compound  space group  system  theory  adsorption energy of C by RPBE [eV]
Cr3 Nb9 S16  P$\bar{3}$m1, no. 164  (0001) face  RPBE  3.35